Au7MnPd4 (P-1) by r2SCAN → magnetic moment 0.00 μB/formula unit
Co3Ni2Pt6Rh (I4/mmm) by HSE06 (remark: another spin order may be lower) → net moment 12.33 μB/formula unit
Bi2Fe (I4/mcm) by r2SCAN → magnetic moment per formula unit 0.00 μB
GaO4V (Cmcm) by r2SCAN → net magnetic moment 0.00 μB/formula unit
HoNiSb2 (P4/nmm) by r2SCAN (remark: 4f moments left out) → total magnetic moment per formula unit 0.00 μB
Sb2Po (P-3m1) by r2SCAN+rVV10 → total magnetic moment per formula unit 0.00 μB
Ge3Sb3Sc10 (Amm2) by r2SCAN+rVV10 → total magnetic moment 0.00 μB per formula unit
GeMgRb2Te4 (C2/c) by r2SCAN+rVV10 → magnetic moment per formula unit 0.00 μB
CoFe3NiPt5 (Pm) by r2SCAN (remark: another spin order may be lower) → net moment per formula unit 14.74 μB
SbTa4 (P4/nmm) by r2SCAN → magnetic moment 0.00 μB per formula unit
Cl6NaPr2 (P4_2/m) by r2SCAN+U (remark: 4f moments left out) → magnetic moment 0.00 μB/formula unit
Bi2O4Sr (C2/m) by HSE06+D3 → magnetic moment 0.00 μB per formula unit
H14NaO24P8Sc3 (P-1) by r2SCAN → total magnetic moment 0.00 μB per formula unit
MnNi2Pt2 (C2/m) by PBEsol+SOC (remark: another spin order may be lower) → total spin moment per formula unit 4.94 μB
LiTe4Zr5 (I-4) by r2SCAN+rVV10 → net magnetic moment 0.00 μB/formula unit
Cl8Li2ReTl (P-1) by r2SCAN+rVV10 → total spin moment 2.00 μB/formula unit